Crystal & Space group & Functional & Bulk modulus [GPa] & experiment \\
\hline
cubic calcium titanium oxide & Pm$\bar{3}$m, no. 221 & r2SCAN & 195 & CaTiO3 (GdFeO3-type perovskite, Pnma): bulk modulus = 171 GPa (isothermal, from high-pressure compression) \\